DFT results

- amorphous 67.5SiO2-21.9Li2O-10.6B2O3 (mol%): r2SCAN+rVV10 (remark: a learned potential made the glass; this method failed its lab check; its conductivities tend to be low) κ_AF(600 K) 1.07 W/m·K
- Cr3RhB3 (space group Cmcm, No. 63): DFT (r2SCAN) heat of formation -0.28 eV atom⁻¹
- MgZnSeS (space group P3m1, No. 156): DFT (r2SCAN) maximum thickness-shear electromechanical coupling coefficient k² 3.4 %, maximum e_31,f of a clamped film 0.36 C/m², maximum piezoelectric energy-harvesting figure of merit (FOM) 1.7 GPa
- zincblende CdSe, +2.25% uniaxial deformation along [111]: hybrid DFT (HSE06) calculated band gap E_g 1.42 eV [experimental value: unstrained CdSe (sphalerite, F-43m): band gap = 1.7 eV (300 K, direct)]
- Ag2HgSiTe4 (space group I-42m, No. 121): HSE06 + spin-orbit coupling intrinsic conductivity normalised by the relaxation time τ at room temperature 6.9e-05 ×10¹⁸ per Ω m s, intrinsic conductivity normalised by the relaxation time τ at 600 K 0.023 ×10¹⁸ per Ω m s, intrinsic conductivity normalised by the relaxation time τ at 900 K 0.22 ×10¹⁸ per Ω m s
- Y3P2Se (space group P-3m1, No. 164): DFT (r2SCAN) visible light transmission (VLT) through a 10 nm film 65 %, hyperbolic bandwidth 0.15 eV, average interband ε₂ between 800 and 2500 nm 9.3
- La5In2Ge (space group Pbam, No. 55): DFT (r2SCAN) 450 nm reflectance 51 %, 550 nm reflectance 55 %, 633 nm reflectance 56 %, 650 nm reflectance 56 %
- LiZrIrSn (space group F-43m, No. 216): PET-OMAD-S (machine-learned potential) (remark: without LO-TO splitting) highest-frequency Γ mode without LO–TO splitting 368 cm-1